Computed values

At the PBEsol+DMFT level, AlCo2Zr (Fm-3m) shows an electronic heat capacity coefficient γ of 21.764 mJ/(mol K²).
At the PBEsol+DMFT level, TiZr2WN2 (Amm2) shows an electronic heat capacity coefficient γ of 8.838 mJ/(mol K²).
At the PBEsol+DMFT level, NiTl6 (P4/mmm) shows an electronic heat capacity coefficient γ of 12.369 mJ/(mol K²).
At the PBEsol+DMFT level, ordered Nb0.125Ta0.875 (P4/mmm) shows an electronic heat capacity coefficient γ of 3.227 mJ/(mol K²).
At the PBEsol+DMFT level, NiGe3S2Te2 (R-3m) shows an electronic heat capacity coefficient γ of 13.752 mJ/(mol K²).
At the PBEsol+DMFT level, SrCoCuZn (R3m) shows an electronic heat capacity coefficient γ of 10.660 mJ/(mol K²).
According to PBEsol+DMFT, NbHfSe4 (P-3m1) has an electronic heat capacity coefficient γ of 8.664 mJ/(mol K²).
According to PBEsol+DMFT, Al3Fe4 (I4/mmm) (ε = +4.5% along [001], all other strain components zero) has an electronic heat capacity coefficient γ of 212.87 mJ/(mol K²).
At the PBEsol+DMFT level, dicalcium ruthenate (Ca2RuO4) (Cmce) (under 16 GPa pressure) shows an electronic heat capacity coefficient γ of 46.802 mJ/(mol K²).
According to PBEsol+DMFT, AgPdO2 (Pmmm) ((001) biaxial strain, ε = +2%) has an electronic heat capacity coefficient γ of 3.520 mJ/(mol K²).
At the PBEsol+DMFT level, Co4Pd3Ni3 (P3m1) shows an electronic heat capacity coefficient γ of 221.5 mJ/(mol K²).
At the PBEsol+DMFT level, Ru2LiNaO6 (C2) shows an electronic heat capacity coefficient γ of 11.04 mJ/(mol K²).
According to PBEsol+DMFT, Co2MoTi3Si2Ge (Pm) has an electronic heat capacity coefficient γ of 18.252 mJ/(mol K²).
At the PBEsol+DMFT level, D022 niobium trialuminide (NbAl3) shows an electronic heat capacity coefficient γ of 1.644 mJ/(mol K²).
According to PBEsol+DMFT, CrFe2AuN (P4/mmm) has an electronic heat capacity coefficient γ of 96.55 mJ/(mol K²).
According to PBEsol+DMFT, NiHf2P(010) (P21/m) (3.6 Å thick layer) has an electronic heat capacity coefficient γ of 11.852 mJ/(mol K²).